Simulation summary

1. RuIn3 (space group P42/mnm): SCAN cell volume (16 atoms) 354.7 Å³
2. Ag1 Al1 Pt1 Rh1 (space group Pmmm, #47): AM05 cell volume 58.07 Å³, number of formula units Z 1